Computed values

monoclinic monolithium phosphate (C2, No. 5) by r²SCAN+rVV10 => unit cell volume 153.3 Å³, number of formula units Z 2
orthorhombic AgSeSTaO₇ (Ama2, No. 40) by MACE-MPA-0+D3(BJ) (machine-learned potential) => volume of the unit cell 634.6 Å³, number of atoms in the cell 44
hexagonal ScAuGa (P6̄2m, No. 189) by SevenNet-0 (machine-learned potential) => cell volume V 168.3 Å³, number of atoms in the cell 9
tetragonal Cs₂In₂As (I4/mmm, No. 139) by r²SCAN+rVV10 => conventional cell volume 769.8 Å³, number of atoms in the cell 20
trigonal BiInSi₂Te₆ (P312, No. 149) by r²SCAN+rVV10 => conventional cell volume 325.1 Å³, number of atoms in the cell 10
orthorhombic Bi₂GeO₅ (Cmc2₁, No. 36) by MACE-MPA-0 (machine-learned potential) => cell volume 487.7 Å³, number of formula units Z 4
orthorhombic Zr₈Sn₂C₄SbAs (Imm2, No. 44) by GGA-PBEsol => cell volume V (32 atoms) 550.7 Å³
trigonal RbMgPuCl₆ (P3̄1c, No. 163) by r²SCAN+rVV10 => cell volume 561.6 Å³, number of formula units Z 2
triclinic Zr₃TiO₈ (P1, No. 1) by r²SCANh => unit-cell volume (12 atoms) 136.3 Å³, volume per atom 11.36 Å³
orthorhombic Al₃AsP₂ (Imm2, No. 44) by r²SCAN+rVV10 => cell volume 253.4 Å³, number of atoms in the cell 12
orthorhombic W₄NbC₅ (Amm2, No. 38) by r²SCAN+SOC => cell volume (20 atoms) 212.4 Å³
cubic Cs₂TaNbO₆ (Fm3̄m, No. 225) by r²SCAN => unit cell volume (40 atoms) 559.3 Å³
C15 LuRh₂ (Fd3̄m, No. 227) by GGA-PBEsol => unit cell volume 400.8 Å³, number of atoms in the cell 24, volume per atom 16.70 Å³
monoclinic In₂Sc₃P₂N₃ (C2/m, No. 12) by PET-OMAD-S (machine-learned potential) => unit cell volume (Z = 2) 308.8 Å³
tetragonal AgIn₃As₂Se₂ (P4̄m2, No. 115) by r²SCAN => unit cell volume (Z = 1) 226.5 Å³
orthorhombic Mg₁₁Ni₂₄SnO₃₆ (Cmmm, No. 65) by r²SCAN+U => unit-cell volume 1351 Å³, number of formula units Z 2, volume per atom 9.380 Å³